DFT results

Formula & Space group & Case & Functional & Remark & Result \\
\hline
Fr3VCl6·4H2O & Immm, no. 71 & - & HSE06 & - & sizes of the largest moments within atomic spheres (V) 1.55 μB \\
NaCu4O9P2Cl & P2_1/c, no. 14 & - & r2SCAN+U & - & formation energy -1.7 eV per atom \\
Zr2SiGe & Fm-3m, no. 225 & at 12 GPa & r2SCAN & - & volume 17 Å³ per atom \\
Zr4InC2S & P-6m2 & neutral C vacancy, 32-atom cell, from the pure elements & HSE06 & doubtful: it includes the strain energy of another functional's geometry & formation energy 3.5 eV \\
CuLuSrS3 & Cmcm, no. 63 & lutetium-on-copper antisite defect (LuCu), in the growth that favours it most & r2SCAN with HSE06 band edges & further charges may be stable & formation energy with Fermi level in mid gap 3.17 eV \\
NbCaO4 & P-1, no. 2 & - & r2SCAN & - & formation energy -2.9 eV per atom \\
Tb3ONSe2 & C2/m & C on O's site, in the growth that favours it most & r2SCAN with HSE06 band edges & further charges may be stable & formation energy with Fermi level in mid gap 3.17 eV \\
LaYZn2As2O2 & P4mm & C on As's site, site 1b at 0.5 0.5 0.8, in the growth that favours it most & r2SCAN with HSE06 band edges & - & formation energy with Fermi level at valence band top (charge 0) 3.59 eV; formation energy with Fermi level at valence band top (charge -1) 3.60 eV \\